| compound | functional | specific interfacial energy [J m-2] |
|---|---|---|
| Sc on Cd2SeTe(001) | DFT-r2SCAN | -2.13 |
| GaP(100)–Cu interface | DFT-r2SCAN | 1.20 |
| AlGaN2(000-1)–AuCu interface | DFT-r2SCAN | 1.81 |
| CdS(000-1)–Ta interface | DFT-r2SCAN | -0.410 |
| H-terminated diamond(100)–Ru2B3 interface | DFT-r2SCAN | 2.92 |
| Li on CdSe(0001) | DFT-r2SCAN | -3.94 |
| V3Si on ZnO(000-1) | DFT-r2SCAN | -0.55 |
| CdSe(0001)–MoSi2 interface | DFT-r2SCAN | 1.66 |